Simulation summary

GSO (gadolinium orthosilicate), F atom occupying an O lattice site (FO) (site 2 of 5), on 1 of 20 sublattice sites | DFT-r2SCAN | net spin moment of the cell: 55.07 μB | largest spin moment on one atom: 6.682 μB
monoclinic Al3 As5 Ga2 (C2), neutral missing Al atom (VAl) (site 1 of 2), 40-site supercell | DFT (LDA) (remark: doubtful: the moment doesn't fit the electron count, so bands are partly filled on this k-mesh) | net spin moment of the cell: 0.778 μB | largest spin moment on one atom: 0.137 μB
orthorhombic dibarium silicate, vanadium atom occupying a Si lattice site, on 1 of 4 sublattice sites | DFT-PBEsol | net spin moment of the cell: 1 μB | largest spin moment on one atom: 0.654 μB
hexagonal Ba1 Li1 P1 (P-6m2), neutral missing Li atom (VLi), 54-site supercell | DD-PBE0 (remark: doubtful) | net spin moment of the cell: 1 μB
tetragonal zinc gallium sulfide (ZnGa2S4) (P-42m), As atom occupying a S lattice site (AsS), on 1 of 16 sublattice sites | DFT-r2SCAN | net spin moment of the cell: 1 μB | largest spin moment on one atom: 0.408 μB
Hf3 S3 Se2 Te1, neutral missing S atom (VS) in a sheet, 36-site supercell | DFT-PBEsol (remark: doubtful) | net spin moment of the cell: 0.393 μB | largest spin moment on one atom: 0.024 μB
orthorhombic N3 W1 Y1 (Cmcm), neutral missing W atom (VW), 30-site supercell | DFT-PBEsol (remark: doubtful: the moment doesn't fit the electron count, so bands are partly filled on this k-mesh) | net spin moment of the cell: 5.494 μB | largest spin moment on one atom: 1.241 μB